Computed values

Cu7Ag (space group Pmmm) / r2SCAN meta-GGA / worst-axis ρ0λ: 7.86 ×10⁻¹⁶ Ω m²
MgPtSn2 (space group Cmcm) / r2SCAN meta-GGA / worst-axis ρ0λ: 21.3 ×10⁻¹⁶ Ω m²
Au3GaAl (space group Pmmn) / r2SCAN meta-GGA / worst-axis ρ0λ: 17.8 ×10⁻¹⁶ Ω m²
La2Ir2Al (space group Cmce) / r2SCAN meta-GGA / worst-axis ρ0λ: 21.7 ×10⁻¹⁶ Ω m²
NiRh3Zn2 (space group Cmmm) / r2SCAN meta-GGA / worst-axis ρ0λ: 12.8 ×10⁻¹⁶ Ω m² / charge-current spin polarization Pj: 44 %
Ca3ScZn4 (space group P4/mmm) / r2SCAN meta-GGA / worst-axis ρ0λ: 26.3 ×10⁻¹⁶ Ω m²
La2AuGa (space group Amm2) / r2SCAN meta-GGA / worst-axis ρ0λ: 34.4 ×10⁻¹⁶ Ω m² / charge-current spin polarization Pj: 3 %
ScRu2Si (space group Cmcm) / r2SCAN meta-GGA / worst-axis ρ0λ: 32.4 ×10⁻¹⁶ Ω m²